First-principles data

Formula & Symmetry & Theory & Result \\
\hline
CaPd9Hg2 & Fmmm & r2SCAN & magnetic moment per formula unit 0.00 μB \\
chalcopyrite LiInSe₂ & - & PBE & magnetic moment 0.00 μB per formula unit \\